Simulation summary

BaLaIn2 [P4/mmm] was studied in r²SCAN, where its real relative permittivity (n² − k²) at 633 nm equals -8.7 and its imaginary permittivity ε″ at 633 nm equals 21.